DFT results

Q: What does PET-MAD-S 1.6 (machine-learned potential) give for Na3Tl2Br5 [C2/m]?
A: The unit cell volume is 625.1 Å³ and the number of atoms in the cell is 20.

Task: estimate the PET-OMat-S (machine-learned potential) result for Fe2Co2Al [R-3m].
Answer: unit cell volume (hexagonal axes) 174.6 Å³ and number of atoms in the cell 15

Task: estimate the PET-OMAD-S (machine-learned potential) result for TaMoN2 [P-6m2].
Answer: unit cell volume (4 atoms) 41.05 Å³ and volume per atom 10.26 Å³

Q: What does DFT-r2SCAN give for Ti4FeNi [P4/mmm]?
A: The unit cell volume (Z = 1) is 85.30 Å³ and the volume per atom is 14.22 Å³.

Q: What does DFT-HSE06 give for Ni7Pd2 [P-62m] (remark: doubtful: the cell isn't fully relaxed)?
A: The unit cell volume is 115.3 Å³ and the number of formula units Z is 1.

Q: What does DFT-r2SCAN give for Ca3Ga2Si3O12 garnet?
A: The unit cell volume is 1720 Å³, the number of formula units Z is 8 and the volume per atom is 10.75 Å³.

Task: estimate the DFT-PBEsol result for PtPdV6Si3Ge [Pm].
Answer: unit cell volume (12 atoms) 160.0 Å³

Task: estimate the DFT-PBE result for Tm3Ni6Sn5 [Immm].
Answer: unit cell volume (28 atoms) 507.6 Å³ and volume per atom 18.13 Å³

Task: estimate the r2SCAN+rVV10 result for VSbP [P2].
Answer: unit cell volume 458.9 Å³ and number of formula units Z 8

Task: estimate the DFT-PBEsol result for Ni3TeO6 [R3].
Answer: unit cell volume (hexagonal axes) 305.7 Å³, number of atoms in the cell 30 and volume per atom 10.19 Å³

Q: What does DFT-r2SCAN give for BaZrF6 [R-3m]?
A: The unit cell volume (hexagonal axes, Z = 3) is 372.5 Å³.

Task: estimate the DFT-PBEsol result for RhHg4 [Im-3m].
Answer: unit cell volume 238.4 Å³, number of atoms in the cell 10 and volume per atom 23.84 Å³

Task: estimate the DFT-r2SCAN result for CaMg2UN4 [I4/mmm].
Answer: unit cell volume 201.1 Å³, number of atoms in the cell 16 and volume per atom 12.57 Å³

Task: estimate the r2SCAN+rVV10 result for Cs3Rb3CdI8 [R-3m].
Answer: unit cell volume (hexagonal axes) 2409 Å³ and number of formula units Z 3

Task: estimate the DFT-r2SCAN result for CuF3 [R-3c].
Answer: unit cell volume (hexagonal axes) 284.2 Å³ and number of formula units Z 6

Task: estimate the DFT-r2SCAN result for RbZr2Ir3Pd2Al2As2 [P-3m1].
Answer: unit cell volume (12 atoms) 227.3 Å³

Task: estimate the PET-MAD-S 1.6 (machine-learned potential) result for In6Ga4P6Sb3As [Pm].
Answer: unit cell volume (20 atoms) 527.1 Å³

Q: What does DFT-r2SCAN give for AlAsO4 [I-4]?
A: The unit cell volume (12 atoms) is 195.5 Å³ and the volume per atom is 16.29 Å³.

Task: estimate the DFT-HSE06 result for InB4Sb5 [Imm2].
Answer: unit cell volume 410.8 Å³, number of formula units Z 2 and volume per atom 20.54 Å³

Task: estimate the PET-MAD-S 1.6 (machine-learned potential) result for Zn2Sn2P3As [C2].
Answer: unit cell volume (16 atoms) 372.7 Å³

Q: What does DFT-PBEsol give for Pd3Au8 [C2/m]?
A: The unit cell volume is 357.3 Å³ and the number of formula units Z is 2.

Task: estimate the DFT-HSE06 result for NiPtSb2 [P-3m1].
Answer: unit cell volume 74.68 Å³ and number of formula units Z 1

Task: estimate the DFT-PBE result for β-Si3N4.
Answer: unit cell volume 148.9 Å³ and number of atoms in the cell 14

Q: What does r2SCAN+U give for CuCoF3 [P-1]?
A: The unit cell volume (80 atoms) is 931.2 Å³ and the volume per atom is 11.64 Å³.

Q: What does r2SCAN+U give for CaCoTi2O6 [R3]?
A: The unit cell volume (hexagonal axes, 30 atoms) is 327.9 Å³.

Task: estimate the DFT-PBEsol result for FrPtClF5 [Cm] (remark: doubtful).
Answer: unit cell volume 338.3 Å³, number of atoms in the cell 16 and volume per atom 21.14 Å³

Task: estimate the DFT-r2SCAN result for Ti2CoIrGe2 [Pmc2_1].
Answer: unit cell volume (12 atoms) 173.0 Å³ and volume per atom 14.41 Å³

Q: What does PET-OMat-S (machine-learned potential) give for Sr3Ag2Sn2P4 [P-3m1]?
A: The unit cell volume (Z = 1) is 279.0 Å³ and the volume per atom is 25.36 Å³.

Q: What does DFT-r2SCAN give for Ba4CuO4 [P4/nmm]?
A: The unit cell volume (72 atoms) is 1464 Å³.

Task: estimate the BEEF-vdW result for greenockite (CdS).
Answer: unit cell volume 106.3 Å³, number of formula units Z 2 and volume per atom 26.57 Å³

Q: What does DFT-r2SCAN give for Ru3Ir2Co7 [P3m1]?
A: The unit cell volume (Z = 1) is 148.0 Å³ and the volume per atom is 12.33 Å³.

Q: What does r2SCAN+D4 give for K2HOCl [P2_1/m]?
A: The unit cell volume (10 atoms) is 206.8 Å³.